First-principles data

Crystal & Symmetry & Case & Method & Remark & Result \\
\hline
AuCrO₄ & No. 11 & - & r2SCAN+U & - & mean Au Bader volume 18.4 Å^3; mean Cr Bader volume 7.6 Å^3; mean O Bader volume 15.1 Å^3 \\
Cd6S2Se3Te & P31m & - & r2SCAN & - & length of lattice vector a 7.493 angstrom; c-axis lattice parameter 7.056 angstrom \\
Na3NpO4(OH)2·6H2O & C2/c & - & r2SCAN+rVV10 shifted to the HSE06 gap & - & refractive index in the long-wavelength limit 1.63; electronic dielectric constant 2.67; refractive index at a wavelength of 589 nm 1.66; optical anisotropy Δn in the long-wavelength limit 0.135; birefringence at 589 nm 0.149; constringence 33 \\
MnAlSi & No. 107 & - & r2SCAN & - & ab-plane hole mass 0.87 m_0 \\
BeCdSn₂As₄ & No. 82 & p-type carriers & r2SCAN+SOC & The undoped crystal's own electrons and holes change the coefficient by 10 μV/K or more up to 10¹⁸ per cm³ at 600 K and up to 10¹⁹ at 900 K, and the second set's often at heavier doping and lower temperature too. Those values, of which some even have their sign reversed, hang on the gap, and on giving electrons and holes the same relaxation time. r2SCAN usually makes a gap too narrow. HSE06 gives these bands a gap of 0.77 eV & thermopower S with 1e+18 carriers/cm³ at 300 K 363 uV/K; thermopower S with 1e+19 carriers/cm³ at 300 K 211 uV/K; thermopower S with 1e+20 carriers/cm³ at 300 K 100 uV/K; thermopower S with 1e+21 carriers/cm³ at 300 K 40 uV/K \\
Pd₅Ag₂Au₂ & No. 2 & - & r2SCAN & - & C45 -15.0 GPa; C46 10.5 GPa; C56 -4.4 GPa \\
CaMgRu₂Ge₂ & No. 99 & - & r2SCAN & - & ωp 2.47 eV; RMS Fermi velocity 3.29 ×10⁵ m/s; λ × ρ0 29.8 ×10⁻¹⁶ Ω m²; minimum plasma frequency 1.00 eV; highest plasma frequency ωp in any direction 2.94 eV; ρλ product along the best axis 21.5 ×10⁻¹⁶ Ω m² \\
Fr₂TiAs₂ & No. 72 & - & r2SCAN+rVV10 & - & convex hull distance ΔE_hull 0.0 meV/atom; ρ 5.61 g/cm^3; formation energy per atom including spin-orbit coupling -0.787 eV/atom \\